Computed values

formula	symmetry	theory	result
TlTaS3	Pnma, #62	DFT (r2SCAN)	volume of the conventional unit cell 475.0 Å³; number of formula units Z 4
SrPtGe3	I4mm, #107	DFT (LDA)	unit cell volume 197.3 Å³; number of atoms in the cell 10; volume per atom 19.73 Å³